First-principles data

compound; symmetry; case; theory; remark; result
hexagonal SiP2O7; P63/m; (12-30)-oriented surface; r²SCAN; perhaps lowered by a distortion; surface energy 1.13 J/m2
tetragonal RhZn3; I4/mmm; -; r²SCAN; -; states at the Fermi level 0.33 per eV per atom